DFT-HSE06 run on CuBaTeF (P4/nmm, no. 129) finished: energy of formation = -2.14 eV/atom